Sc6GaN7 (scandium gallium nitride) in I4/mmm / DFT-HSE06 / volume of the conventional unit cell: 310.0 Å³ / number of atoms in the cell: 28
TiV3O6 (titanium vanadium oxide) in R3 / MACE-MPA-0 (machine-learned potential) / volume of the conventional unit cell (hexagonal axes, 30 atoms): 323.1 Å³
LaNiP (lanthanum nickel phosphide) in P-6m2 / DFT-r2SCAN / volume of the conventional unit cell (3 atoms): 57.48 Å³
ZrTiC2 in P4/mmm / DFT-PBEsol / volume of the conventional unit cell: 45.74 Å³ / number of formula units Z: 1 / volume per atom: 11.43 Å³
In4P2AsSb in R3m / DFT-r2SCAN / volume of the conventional unit cell (hexagonal axes): 687.8 Å³ / number of formula units Z: 3
YIn3Ga2N6 (yttrium indium gallium nitride) in P3m1 / MACE-MPA-0 (machine-learned potential) / volume of the conventional unit cell: 147.1 Å³ / number of formula units Z: 1 / volume per atom: 12.26 Å³
intermetallic Ba2AuCu in Amm2 / PET-MAD-S 1.6 (machine-learned potential) / volume of the conventional unit cell (8 atoms): 258.6 Å³ / volume per atom: 32.32 Å³
Mo2IrO6 in P-3m1 / SevenNet-l3i5 (machine-learned potential) (remark: not the ground state; doubtful: it relaxed to a cell whose proportions differ from the given one's by over 8%) / volume of the conventional unit cell: 96.35 Å³ / number of atoms in the cell: 9